Formula  Space group  Method  Remark  Result
Al4SSe3  P3m1  rev-vdW-DF2  -  unit cell volume (8 atoms) 195.2 Å³
SeTi  P-6m2  HSE06  -  conventional cell volume 33.35 Å³; number of atoms in the cell 2
Ag5F12Li2  P-1  r2SCAN  -  volume of the unit cell (Z = 1) 249.5 Å³
C6H7BrO3  P212121  r2SCAN+rVV10  -  unit cell volume 656.2 Å³; number of atoms in the cell 68; volume per atom 9.650 Å³
AgNb2Ru  P4/mmm  MACE-MPA-0 (machine-learned potential)  -  unit-cell volume 68.11 Å³; number of atoms in the cell 4
PtSrTi  P4/nmm  r2SCAN  -  cell volume (6 atoms) 149.6 Å³
Mo2W3  C2/m  r2SCAN  -  conventional cell volume 158.6 Å³; number of atoms in the cell 10
AgCN  P6mm  r2SCAN+D3(BJ)  doubtful: it relaxed to a cell whose proportions differ from the given one's by over 8%  unit cell volume (Z = 1) 50.47 Å³